Calculated properties

According to r²SCAN, YMgZn [P-62m] has a net moment of 0.00 μB/formula unit.